CuNi6S8 [R-3]
functional: r2SCAN with spin–orbit coupling
magnetization due to electron spin: 0.12 T

Sr5Fe4WO15 [C2/m]
functional: r2SCAN with spin–orbit coupling
magnetization due to electron spin: 0.31 T

C14 NbFe2
functional: r2SCAN with spin–orbit coupling
magnetization due to electron spin: 1.26 T

FeCo3 [P21/m]
functional: r2SCAN with spin–orbit coupling
magnetization due to electron spin: 2.24 T

V2Co3Al [Cmmm]
functional: r2SCAN with spin–orbit coupling
magnetization due to electron spin: 0.66 T

CaMnCoSi2 [I-4m2]
functional: r2SCAN with spin–orbit coupling
magnetization due to electron spin: 0.36 T

SrCr2PaO8 [I-4m2]
functional: r2SCAN with spin–orbit coupling
magnetization due to electron spin: 0.07 T

CrAsS [Pca21]
functional: r2SCAN with spin–orbit coupling
magnetization due to electron spin: 0.66 T

Mn2Co2Ni2InGa [P-4m2]
functional: r2SCAN with spin–orbit coupling
magnetization due to electron spin: 1.18 T

LaMg2CrN4 [Pmn21]
functional: r2SCAN with spin–orbit coupling
magnetization due to electron spin: 0.11 T

MnVSe4 [P2/m]
functional: r2SCAN with spin–orbit coupling
magnetization due to electron spin: 0.39 T

YZr2Fe9 [R-3m]
functional: r2SCAN with spin–orbit coupling
magnetization due to electron spin: 1.21 T

NiPd2Pt2 [I4/mmm]
functional: r2SCAN with spin–orbit coupling
magnetization due to electron spin: 0.37 T

V12FeGa3 [Pmmm]
functional: r2SCAN with spin–orbit coupling
magnetization due to electron spin: 0.11 T

Na2LiVCl6 [R3]
functional: r2SCAN with spin–orbit coupling
magnetization due to electron spin: 0.11 T

VNi14Sb [P4/mmm]
functional: r2SCAN with spin–orbit coupling
magnetization due to electron spin: 0.38 T